At the DFT (LDA) level, monoclinic LaIn2BiTe4 in P2/m (+2.4% biaxial strain parallel to (001)) shows a minimum optical phonon frequency ω_min at the Γ point (imaginary modes negative) of 17.56 1/cm.

According to DFT-r2SCAN, orthorhombic NiGeS in Pca21 has a nearest-neighbour bond length d(Ni–S) of 2.29 Å and a nearest-neighbour bond length d(Ge–S) of 2.32 Å.

At the r2SCAN+rVV10 level, tetragonal Ag3InAl2Se6(103) surface in I-4 (top layer 3 Ag, then 2 Se, from the bulk band edges) shows a surface electron affinity (EA) of 4.49 eV.

At the r2SCAN with spin–orbit coupling level, conduction electrons in glaserite-type K3LuV2O8 shows a 900 K Seebeck coefficient when doped to 1e+18 carriers per cubic centimeter of -775 μV/K, a 900 K Seebeck coefficient when doped to 1e+19 carriers per cubic centimeter of -576 μV/K, a 900 K Seebeck coefficient when doped to 1e+20 carriers per cubic centimeter of -379 μV/K and a 900 K Seebeck coefficient when doped to 1e+21 carriers per cubic centimeter of -189 μV/K.